Computed values

At the hybrid DFT (HSE06) level, anti-K2NiF4-type Ba₄Sb₂O shows an ion-clamped dielectric constant of 7.68, an optical index n of 2.77, a refractive index anisotropy (Δn) of 0.109, a below-gap reflectance of 0.221 and a clamped-ion polarisability of 41.4 Å³ per formula unit.
At the r2SCAN with HSE06 band edges level, a substitutional vanadium impurity at the Sc site in BaSc₂Si₃O₁₀ (P2₁/m) (remark: further charges may be stable) shows an E_ZPL (electron capture, initial charge +1) of 4.38 eV, a Franck–Condon shift for electron capture at charge +1 of 1.05 eV, an average phonon energy for electron capture in charge state +1 of 91 meV, a lower bound on the Huang–Rhys factor S for electron capture in charge state +1 of 11.6, a classical ΔE_b for nonradiative electron capture at charge +1 of 2.64 eV and a luminescence band maximum for radiative capture of an electron by the defect with charge +1 of 3.33 eV.
At the DFT (r2SCAN) level, a random alloy of Sc0.233Y0.767Si (Cmcm) shows a mixing energy per atom (ΔE_mix) of 20.1 meV atom⁻¹, a mixing enthalpy interaction parameter of 0.224 eV per shared site, a D_calc of 4.24 g/cc and a relative volume of mixing ΔV_mix/V_Vegard of 0.3 %.
At the r2SCAN+U level, Ba₂CmMoO₆ (P-1) shows a volume per atom of 15.4 Å³ per atom.
At the DFT (r2SCAN) level, CaRh₃C (calcium rhodium carbide) (Pm-3m) shows a bare Drude plasma energy of 4.28 eV, a lowest plasmon excitation energy of 11.86 eV, a solar-weighted absorptance of an optically thick sample of 44 %, a fraction of daylight transmitted by a 10-nm-thick film of 17 % and an interband ε_2 averaged over 800–2500 nm of 19.
According to DFT (r2SCAN), the (111) facet of Mg₄Ir₇As₆ (magnesium iridium arsenide) (Im-3m) (top layer Ir, then 3 As) has a work function φ of 4.44 eV.
According to DFT (r2SCAN), BiCu2AlSe4 (I-42m) (remark: signs depend on the cell's orientation) has a NLO coefficient d14 of -44.3 pm/V.
According to hybrid DFT (HSE06), a substitutional Hf impurity at the Si site paired with the Na interstitial in alpha-quartz SiO₂ (remark: the host may rearrange around Hf_Si–Na_i(-1)) has a metastable transition level ε(−/0) measured from the VBM of 5.82 eV and a metastable transition level ε(−/0) measured down from the CBM of 1.97 eV.
At the DFT (r2SCAN) level, the (111) facet of Zr₂O (zirconium oxide) (Pnnm) shows a surface formation energy of 1.70 J m-2.
According to DFT (r2SCAN), Ca2SnN (Cmcm) has a real dielectric function ε_1(633 nm) of 7.0 and an imaginary part of the relative permittivity at 633 nm of 8.3.
According to DFT (r2SCAN), intermetallic Au₃AgIn₅ (I-4m2) (remark: doubtful: two programs disagree under PBEsol) has a real part of the complex refractive index at 193 nm of 0.758.
According to hybrid DFT (HSE06), a chemically disordered alloy of CuₓAg₁₋ₓGaS₂ (x = 0.125) (I-42d) has a calculated SOC-corrected band gap of 2.14 eV and a calculated E_g bowing factor of 0.76 eV.